We ran G0W0@r2SCAN on Li3Be2(PO4)F4 [R3] (start: r²SCAN) and found that its lowest direct QP gap from one-shot GW starting from r2SCAN is 10.51 eV and its minimum direct gap minus fundamental gap from G0W0 on top of r2SCAN is 0.00 eV. We ran G0W0@r2SCAN on BaCu2O4 [Cmmm] (start: r²SCAN) and found that its lowest direct QP gap from one-shot GW starting from r2SCAN is 2.98 eV and its minimum direct gap minus fundamental gap from G0W0 on top of r2SCAN is 0.34 eV. When ordered Ge0.875Si0.125 [P-43m] (start: r²SCAN) is calculated with G0W0@r2SCAN, the lowest direct QP gap from one-shot GW starting from r2SCAN is 1.22 eV and the minimum direct gap minus fundamental gap from G0W0 on top of r2SCAN is 0.33 eV.